Computed values

r²SCAN predicts that Fr2NaRuF6 (Fm-3m, #225) has a site moments (Ru) of 0.64 μB.

r²SCAN predicts that MnNiCuGa (F-43m) has a site moments (Mn) of 3.61 μB, a site moments (Ni) of 0.25 μB, a site moments (Cu) of 0.04 μB and a site moments (Ga) of -0.07 μB.

r²SCAN gives Ra2La4CuPtO10 (Cmmm, #65) a site moments (Cu) of 0.61 μB.

r²SCAN predicts that CrNi3Rh4 (Pmma, #51) has a site moments (Cr) of -2.66 μB.

r²SCAN predicts that GdFe6Ga6 (Immm) has a site moments (Gd) of -7.20 μB.

r²SCAN predicts that pyrochlore Cu2Hg2SF6 has a site moments (Cu) of 0.78 μB and a site moments (F) of 0.08 μB.

r²SCAN predicts that NbFe4Co (F-43m, #216) has a site moments (Nb) of -0.83 μB, a site moments (Fe) of 2.42 μB and a site moments (Co) of 1.96 μB.

r2SCAN+U gives Ag2CuF5 (Pbam, #55) a site moments (Ag) of 0.30 μB and a site moments (Cu) of 0.84 μB.